Calculated properties

With DFT-r2SCAN, we obtain for B2 Cr1 in #166 a volume of the conventional unit cell (hexagonal axes, Z = 6) of 139.8 Å³.
Calculations on Ti3Ta2NbC6 in P-3m1 with DFT-PBEsol yield a volume of the conventional unit cell of 125.4 Å³ and a number of atoms in the cell of 12.
Calculations on Bi1 O6 Sc3 in #4 with r2SCAN+rVV10 yield a volume of the conventional unit cell of 1031 Å³ and a number of formula units Z of 8.
With r2SCAN+rVV10, we obtain for Au1 Ba8 Rh2 in #12 a volume of the conventional unit cell (22 atoms) of 1042 Å³ and a volume per atom of 47.35 Å³.
Calculations on Rb2KCrF6 in Fm-3m with DFT-PBEsol yield a volume of the conventional unit cell (Z = 4) of 678.9 Å³ and a volume per atom of 16.97 Å³.
With DFT-r2SCAN, we obtain for Ba1 Ca1 Ge1 S4 in #11 a volume of the conventional unit cell (Z = 2) of 359.8 Å³ and a volume per atom of 25.70 Å³.
Calculations on Cr2 Mn1 O8 W1 in #65 with SevenNet-l3i5 (machine-learned potential) yield a volume of the conventional unit cell (Z = 2) of 257.2 Å³ and a volume per atom of 10.72 Å³.
Calculations on CdHgTe2 in R3m with DFT-r2SCAN yield a volume of the conventional unit cell (hexagonal axes) of 849.0 Å³ and a number of formula units Z of 6.
With DFT-r2SCAN, we obtain for Cu1 Pa1 S3 in #63 a volume of the conventional unit cell of 402.0 Å³ and a number of atoms in the cell of 20.
With r2SCAN+rVV10, we obtain for In5NSb4 in I-4 a volume of the conventional unit cell (Z = 2) of 590.7 Å³.
With PET-OMat-S (machine-learned potential), we obtain for Ge1 Pb2 in #164 a volume of the conventional unit cell (6 atoms) of 219.5 Å³.
Calculations on Fe1 Ga1 in #63 with DFT-HSE06 (remark: not the ground state) yield a volume of the conventional unit cell (Z = 4) of 113.4 Å³.
Calculations on Al2 Mo3 in #127 with DFT-PBEsol yield a volume of the conventional unit cell (Z = 2) of 150.1 Å³.
Calculations on As1 Mo3 in #223 with SG4 yield a volume of the conventional unit cell (Z = 2) of 118.4 Å³ and a volume per atom of 14.80 Å³.
With DFT-r2SCAN, we obtain for Rb5Na7Lu4F24 in P21 a volume of the conventional unit cell of 1262 Å³ and a number of atoms in the cell of 80.
Calculations on Sr3CaPt6Zn2 in R3m with DFT-PBEsol yield a volume of the conventional unit cell (hexagonal axes, 36 atoms) of 683.8 Å³.
With r2SCANh, we obtain for Ag1 In1 S2 Se1 Zn1 in #1 a volume of the conventional unit cell of 285.4 Å³ and a number of formula units Z of 2.
Calculations on Ga1 K1 Se2 in #122 with PET-OMAD-S (machine-learned potential) yield a volume of the conventional unit cell (Z = 4) of 453.1 Å³.
Calculations on Mn3Pt2Si in I-42d with DFT-PBE yield a volume of the conventional unit cell of 727.2 Å³ and a number of formula units Z of 8.
Calculations on Br3 F13 Sr2 in #2 with PBE0 yield a volume of the conventional unit cell (Z = 2) of 716.0 Å³.
With SevenNet-0 (machine-learned potential), we obtain for NiSnSb2 in P3m1 (remark: doubtful: it relaxed to a cell whose proportions differ from the given one's by over 8%) a volume of the conventional unit cell (Z = 1) of 114.8 Å³.
Calculations on Tc3N2 in P3m1 with DFT-r2SCAN yield a volume of the conventional unit cell of 55.15 Å³ and a number of atoms in the cell of 5.
With DFT-PBE, we obtain for Ge1 O4 Pb1 in #65 a volume of the conventional unit cell (Z = 2) of 146.0 Å³ and a volume per atom of 12.17 Å³.
With DFT-r2SCAN, we obtain for RbK2DyV2O8 in P-3m1 a volume of the conventional unit cell of 232.8 Å³, a number of atoms in the cell of 14 and a volume per atom of 16.63 Å³.